First-principles data

According to HSE06 with spin-orbit coupling, orthorhombic Ag2Bi4O6(CO3) (space group Fmm2, no. 42) has a spin splitting at the conduction edge in HSE06 of 8 meV, a linear coefficient of the conduction edge's spin splitting in HSE06 of 0.11 eV Å, a share of Rashba's pattern in the conduction edge's spins in HSE06 of 76 %, a share of the conduction edge's spins on one axis in HSE06 of 93 %, an overall share of the conduction edge's spins on one axis in HSE06 of 90 % and a valley splitting of the valence edge in HSE06 of 0.000 meV.